Calculated properties

Calculations on AgRhS$_2$ (space group P$\bar{3}$m1) with HSE06 yield a calculated energy gap of 1.07 eV.
With HSE06, we obtain for Be at the Ga position adjacent to Ca at the Ga position in β-Ga$_2$O$_3$ (space group C2/m) a complex binding energy (energy released on pairing) for Fermi energy at mid-gap of -0.24 eV, a complex binding energy (energy released on pairing) for Fermi energy at the conduction band edge of -0.24 eV and a complex binding energy (energy released on pairing) for neutral defects of 1.20 eV.